DFT results

wolframite-type scandium orthotantalate was studied in an optimally tuned hybrid (PBE-based), where its tuned fraction of short-range exact exchange equals 25.3 % and its quadratic spread of the Wannier function used to tune the functional equals 1.07 Å².